## CoCuAl (I4mm), at a pressure of 8 GPa
PBEsol+DMFT results
Sommerfeld constant: 3.750 mJ/(mol K²)

## In2CrSe4 (Imma)
r2SCAN+rVV10 results
energy above the convex hull: 37 meV/atom
crystal binding energy relative to isolated atoms: 3.52 eV per atom
density of states at the Fermi energy: 0.24 per eV per atom
unenhanced Sommerfeld coefficient γ: 3.85 mJ/(mol K²)
mass density: 5.68 g/cc

## monoclinic lead(II) phosphate (Pb3(PO4)2) (C2/c)
r2SCAN+rVV10 results
lattice vibrational entropy at 50 K: 56 J/(mol K)
lattice vibrational entropy at 100 K: 131 J/(mol K)
lattice vibrational entropy at 200 K: 246 J/(mol K)
lattice vibrational entropy at 298 K: 332 J/(mol K)
lattice vibrational entropy at 600 K: 517 J/(mol K)
lattice vibrational entropy at 1000 K: 671 J/(mol K)
measured: standard entropy 84.4 cal/(mol K) (298 K)

## LaYPtAu (Amm2)
r²SCAN results
energy above the convex hull: 37 meV/atom
crystal binding energy relative to isolated atoms: 5.38 eV per atom
density of states at the Fermi energy: 0.65 per eV per atom
unenhanced Sommerfeld coefficient γ: 6.16 mJ/(mol K²)
mass density: 10.41 g/cc
heat of formation with spin-orbit effects included: -1.091 eV per atom

## NbCo2Ir (P4/mmm)
r²SCAN results
energy above the convex hull: 52 meV/atom
crystal binding energy relative to isolated atoms: 6.00 eV per atom
density of states at the Fermi energy: 0.56 per eV per atom
unenhanced Sommerfeld coefficient γ: 5.32 mJ/(mol K²)
mass density: 12.82 g/cc
heat of formation with spin-orbit effects included: -0.245 eV per atom

## scandium sesquisulfide (Sc2S3) (Fddd)
r²SCAN results
lattice vibrational entropy at 50 K: 6.5 J/(mol K)
lattice vibrational entropy at 100 K: 30.5 J/(mol K)
lattice vibrational entropy at 200 K: 86.0 J/(mol K)
lattice vibrational entropy at 298 K: 128.0 J/(mol K)
lattice vibrational entropy at 600 K: 210.0 J/(mol K)
lattice vibrational entropy at 1000 K: 273.0 J/(mol K)
measured: standard entropy 29.5 cal/(mol K) (298 K)

## La2Ir (Pnma)
r²SCAN results
energy above the convex hull: 0.0 meV/atom
crystal binding energy relative to isolated atoms: 5.68 eV per atom
density of states at the Fermi energy: 0.72 per eV per atom
unenhanced Sommerfeld coefficient γ: 5.13 mJ/(mol K²)
mass density: 7.70 g/cc
heat of formation with spin-orbit effects included: -0.657 eV per atom

## Ti6Fe5Cu (Immm)
r²SCAN results
energy above the convex hull: 30 meV/atom
crystal binding energy relative to isolated atoms: 4.79 eV per atom
density of states at the Fermi energy: 0.75 per eV per atom
unenhanced Sommerfeld coefficient γ: 21.2 mJ/(mol K²)
mass density: 6.45 g/cc

## ordered MgS0.2Se0.8 (Immm)
PET-OMAD-S (machine-learned potential) results
softest optical mode frequency at q = 0 (negative if unstable): 81.32 1/cm
mean linear thermal expansivity at 300 K: 18.30 ×10⁻⁶ K⁻¹
average Grüneisen parameter at 300 K: 1.800
heat capacity Cp at 300 K: 48.20 J/(mol K)
entropy at 298.15 K: 65.28 J/(mol K)

## InSiS3 (C2/m)
r2SCAN+rVV10 results
isochoric heat capacity CV at T = 50 K: 27.5 J/(mol K)
isochoric heat capacity CV at T = 100 K: 59.0 J/(mol K)
isochoric heat capacity CV at T = 200 K: 93.5 J/(mol K)
isochoric heat capacity CV at T = 298 K: 108.0 J/(mol K)
isochoric heat capacity CV at T = 600 K: 120.0 J/(mol K)
isochoric heat capacity CV at T = 1000 K: 123.0 J/(mol K)

## MgNiRh4In2 (P4/mmm)
r²SCAN results
energy above the convex hull: 52 meV/atom
crystal binding energy relative to isolated atoms: 4.52 eV per atom
density of states at the Fermi energy: 0.30 per eV per atom
unenhanced Sommerfeld coefficient γ: 5.60 mJ/(mol K²)
mass density: 9.99 g/cc

## Y2Nb2C3 (C2/m)
r²SCAN results
energy above the convex hull: 5 meV/atom
crystal binding energy relative to isolated atoms: 6.85 eV per atom
density of states at the Fermi energy: 0.42 per eV per atom
unenhanced Sommerfeld coefficient γ: 6.93 mJ/(mol K²)
mass density: 6.04 g/cc

## La2YZnTe5 (Cmc21)
r2SCAN+rVV10 results
energy above the convex hull: 58 meV/atom
crystal binding energy relative to isolated atoms: 4.52 eV per atom
density of states at the Fermi energy: 0.24 per eV per atom
unenhanced Sommerfeld coefficient γ: 5.13 mJ/(mol K²)
mass density: 6.47 g/cc
heat of formation with spin-orbit effects included: -1.512 eV per atom

## Y2NiIrAl (Imm2)
r²SCAN results
energy above the convex hull: 3 meV/atom
crystal binding energy relative to isolated atoms: 5.49 eV per atom
density of states at the Fermi energy: 0.74 per eV per atom
unenhanced Sommerfeld coefficient γ: 8.65 mJ/(mol K²)
mass density: 7.78 g/cc
heat of formation with spin-orbit effects included: -0.760 eV per atom

## Nb3VSe8 (Imm2)
PBEsol+DMFT results
Sommerfeld constant: 52.19 mJ/(mol K²)

## AgZn3 (Imm2)
r²SCAN results
energy above the convex hull: 7 meV/atom
crystal binding energy relative to isolated atoms: 1.85 eV per atom
density of states at the Fermi energy: 0.21 per eV per atom
unenhanced Sommerfeld coefficient γ: 1.96 mJ/(mol K²)
mass density: 8.49 g/cc

## Sc3CuS (Cmcm)
r²SCAN results
energy above the convex hull: 33 meV/atom
crystal binding energy relative to isolated atoms: 4.73 eV per atom
density of states at the Fermi energy: 0.57 per eV per atom
unenhanced Sommerfeld coefficient γ: 6.70 mJ/(mol K²)
mass density: 3.94 g/cc

## quadruple perovskite PrCu3Mn4O12 (Im-3)
r2SCAN+U results
energy above the convex hull: 3 meV/atom
density of states at the Fermi energy: 0.17 per eV per atom
unenhanced Sommerfeld coefficient γ: 8.2 mJ/(mol K²)
mass density: 6.33 g/cc
total magnetic moment μ_tot excluding 4f electrons: 10.00 μB per formula unit

## NaNp2F8 (P-1)
r²SCAN results
energy above the convex hull: 23 meV/atom
crystal binding energy relative to isolated atoms: 5.43 eV per atom
density of states at the Fermi energy: 0.73 per eV per atom
unenhanced Sommerfeld coefficient γ: 19.0 mJ/(mol K²)
mass density: 6.95 g/cc
heat of formation with spin-orbit effects included: -3.878 eV per atom

## LaAl4 (I4/mmm)
r²SCAN results
energy above the convex hull: 5 meV/atom
crystal binding energy relative to isolated atoms: 4.04 eV per atom
density of states at the Fermi energy: 0.50 per eV per atom
unenhanced Sommerfeld coefficient γ: 5.90 mJ/(mol K²)
mass density: 3.86 g/cc
measured: density 4.08 g/cm³ (tetragonal, X-ray density)

## Nb3VC2As2 (P3m1)
r²SCAN results
energy above the convex hull: 36 meV/atom
crystal binding energy relative to isolated atoms: 6.32 eV per atom
density of states at the Fermi energy: 0.40 per eV per atom
unenhanced Sommerfeld coefficient γ: 7.52 mJ/(mol K²)
mass density: 7.61 g/cc

## Nb5Ga4 (P63/mcm)
r²SCAN results
isochoric heat capacity CV at T = 50 K: 50.4 J/(mol K)
isochoric heat capacity CV at T = 100 K: 131.4 J/(mol K)
isochoric heat capacity CV at T = 200 K: 192.6 J/(mol K)
isochoric heat capacity CV at T = 298 K: 209.7 J/(mol K)
isochoric heat capacity CV at T = 600 K: 220.5 J/(mol K)
isochoric heat capacity CV at T = 1000 K: 223.2 J/(mol K)

## KCuPuSe2S (P21/m)
r2SCAN+rVV10 results
energy above the convex hull: 45 meV/atom
crystal binding energy relative to isolated atoms: 4.22 eV per atom
density of states at the Fermi energy: 0.49 per eV per atom
unenhanced Sommerfeld coefficient γ: 6.90 mJ/(mol K²)
mass density: 5.72 g/cc
heat of formation with spin-orbit effects included: -1.349 eV per atom

## Ta3Nb4Mo2 (C2/m)
r²SCAN results
energy above the convex hull: 38 meV/atom
crystal binding energy relative to isolated atoms: 6.82 eV per atom
density of states at the Fermi energy: 1.06 per eV per atom
unenhanced Sommerfeld coefficient γ: 22.59 mJ/(mol K²)
mass density: 11.73 g/cc
heat of formation with spin-orbit effects included: -0.063 eV per atom

## Co2AgCu (Cm)
PBEsol+DMFT results
Sommerfeld constant: 86.12 mJ/(mol K²)

## Ba2ZnGa5 (Cmcm)
r²SCAN results
energy above the convex hull: 59 meV/atom
crystal binding energy relative to isolated atoms: 2.91 eV per atom
density of states at the Fermi energy: 0.27 per eV per atom
unenhanced Sommerfeld coefficient γ: 5.04 mJ/(mol K²)
mass density: 5.63 g/cc

## NiPdCu4 (P4/mmm)
r²SCAN results
energy above the convex hull: 60 meV/atom
crystal binding energy relative to isolated atoms: 4.06 eV per atom
density of states at the Fermi energy: 0.35 per eV per atom
unenhanced Sommerfeld coefficient γ: 4.92 mJ/(mol K²)
mass density: 9.79 g/cc

## Ba3Al10TiO20 (C2/m)
r²SCAN results
isochoric heat capacity CV at T = 50 K: 78 J/(mol K)
isochoric heat capacity CV at T = 100 K: 211 J/(mol K)
isochoric heat capacity CV at T = 200 K: 439 J/(mol K)
isochoric heat capacity CV at T = 298 K: 585 J/(mol K)
isochoric heat capacity CV at T = 600 K: 758 J/(mol K)
isochoric heat capacity CV at T = 1000 K: 813 J/(mol K)

## rock-salt lanthanum monoselenide (LaSe) (Fm-3m)
r2SCAN+rVV10 results
energy above the convex hull: 0.0 meV/atom
crystal binding energy relative to isolated atoms: 5.74 eV per atom
density of states at the Fermi energy: 0.62 per eV per atom
unenhanced Sommerfeld coefficient γ: 2.92 mJ/(mol K²)
mass density: 6.44 g/cc
measured: cohesive energy 1062 kJ/mol (extrapolated to 0 K from high temperature, Knudsen effusion mass spectrometry), Sommerfeld coefficient 4.4 mJ/(mol K²) (NaCl type, separated from specific heat at medium temperatures)

## Sc6Ni5Ga (Cmmm)
r²SCAN results
energy above the convex hull: 24 meV/atom
crystal binding energy relative to isolated atoms: 4.68 eV per atom
density of states at the Fermi energy: 0.70 per eV per atom
unenhanced Sommerfeld coefficient γ: 19.9 mJ/(mol K²)
mass density: 5.43 g/cc

## FeV2S6 (C2/m), +1% uniaxial deformation along [010]
PBEsol+DMFT results
Sommerfeld constant: 9.198 mJ/(mol K²)

## Ba3Ag2Zn2P4 (P-3m1)
r2SCAN+rVV10 results
isochoric heat capacity CV at T = 50 K: 108 J/(mol K)
isochoric heat capacity CV at T = 100 K: 191 J/(mol K)
isochoric heat capacity CV at T = 200 K: 246 J/(mol K)
isochoric heat capacity CV at T = 298 K: 261 J/(mol K)
isochoric heat capacity CV at T = 600 K: 271 J/(mol K)
isochoric heat capacity CV at T = 1000 K: 273 J/(mol K)